Computed values

r²SCAN+rVV10 gives bismuth selenochloride (BiSeCl) (Pnma) an effective electron mass in the b direction of 0.27 m_e, an electron effective mass along [100] of 0.68 m_e and an electron effective mass along [001] of 1.8 m_e.
r²SCAN+rVV10 with HSE06 band edges gives a Hg-on-Cd antisite (HgCd) in ordered Hg$_{0.5}$Cd$_{0.5}$Te$_{0.5}$Se$_{0.5}$ (R3m) (growth conditions giving the lowest defect formation energy) a formation energy with the Fermi level at midgap of -0.04 eV.
r2SCAN meta-GGA gives Au$_{5}$La$_{4}$Pd$_{2}$ (P2/m) a mean Bader charge on lanthanum atoms of 1.61 e, a mean Bader charge on palladium atoms of -0.89 e and a mean Bader charge on gold atoms of -0.93 e.
r2SCAN meta-GGA predicts that LaAu8Al2 (P-1) has an average Bader volume of La of 20.2 Å^3, an average Bader volume of Au of 21.6 Å^3 and an average Bader volume of Al of 6.8 Å^3.
r²SCAN+rVV10 gives ordered Ga$_{0.25}$Al$_{0.75}$Sb (P$\bar{4}$3m) a calculated lowest direct bandgap including spin-orbit interaction of 0.77 eV.
DFT-LDA predicts that BrC$_{2}$CsN$_{2}$Ni (I4/mmm) has a largest local spin magnetic moment μ$_{spin}$ of 1.404 Bohr magnetons.
MACE-MPA-0 (machine-learned potential) predicts that Ba10CaLa (I4/mmm) has an average volume per atom of 57.6 Å³ per atom.
r²SCAN+U+rVV10 gives NNiO$_{5}$P (Pmn2$_{1}$) a net spin moment of 0.00 Bohr magnetons per atom.